Calculated properties

| formula | symmetry | method | result |
|---|---|---|---|
| LaPdCuGe2 | I-4m2 | r2SCAN | average La Bader charge 1.57 e; average Pd Bader charge -0.68 e; average Cu Bader charge -0.10 e; average Ge Bader charge -0.40 e |
| RuPd2Al3 | P4/mmm | r2SCAN | average Ru Bader charge -2.44 e; average Pd Bader charge -1.70 e; average Al Bader charge 1.95 e |
| YIrZn | P-62m | r2SCAN | average Y Bader charge 1.71 e; average Ir Bader charge -1.79 e; average Zn Bader charge 0.08 e |
| TiPd6Al5 | Immm | r2SCAN | average Ti Bader charge 1.53 e; average Pd Bader charge -1.69 e; average Al Bader charge 1.73 e |